Simulation summary

[PET-OMat-S+D3(BJ) (machine-learned potential)] orthorhombic AsCdSbSi (I2₁2₁2₁, no. 24): volume of the conventional unit cell (Z = 4) = 428.5 Å³
[r²SCAN+U+rVV10] FeNbO2F4 (C2/c): volume of the conventional unit cell (Z = 8) = 835.2 Å³